compound  symmetry  system  observed  functional  remark  result
Hf2SiN  P63/mmc  -  -  BEEF-vdW  -  DOS within ~0.2 eV of EF 0.346 states/eV per atom
LaFeRhSi2  I-4m2  -  -  r²SCAN  metallic, and in good metals electrons carry most of the heat  bulk/shear modulus ratio 1.62; speed of longitudinal sound waves 5.43 km s⁻¹; transverse acoustic velocity 3.16 km s⁻¹; mean acoustic wave velocity 3.51 km s⁻¹; Debye temperature 404 K; κ_min 0.98 W m-1 K-1
CdI2-type HfS2  -  -  band gap = 1.96 eV  HSE06+D3(BJ)  -  calculated largest energy gap near the Fermi level 1.551 eV; calculated HOMO-LUMO energy gap ΔEHL 1.551 eV
HgMg2S2Se  R3m  -  -  MACE-MPA-0+D3(BJ) (machine-learned potential)  -  highest Γ-point phonon frequency of the simulation cell 341.1 cm-1
CaPdSi  P21/c  -  -  r²SCAN  -  resistivity × MFP, worst axis 34.1 ×10⁻¹⁶ Ω m²
Y6PtSb2  P-62m  -  -  r2SCAN+rVV10  -  average QTAIM atomic volume of Y 19.8 Å^3; average QTAIM atomic volume of Pt 41.5 Å^3; average QTAIM atomic volume of Sb 42.7 Å^3
AgInS2  R-3m  -  -  r²SCAN  -  elastic compliance sum S11 + S12 at 0 K 7.71 1/TPa; S13 at 0 K -3.87 1/TPa; S33 at 0 K 13.6 1/TPa
MgOs2O6  P42/mnm  (111) facet  -  r²SCAN  -  surface energy σ 1.58 J/m^2
Ni6PtSb  P-6m2  -  -  r²SCAN  -  smallest nickel–nickel separation d_min 2.46 Å; closest Ni–Pt contact distance 2.58 Å; closest Ni–Sb contact distance 2.58 Å
Fr2RaP2O6  R-3m  -  -  r²SCAN  -  energy separation ΔE to the next valence band 0.58 eV
RbKBr2F2  Cmcm  -  -  GGA-PBEsol  -  ε(0) 9.1
Pb2Sn2SSe3  Pmm2  ε = +1.5% along [010], all other strain components zero  -  BEEF-vdW  -  lowest zone-center optical phonon frequency (negative if imaginary) -99.14 cm-1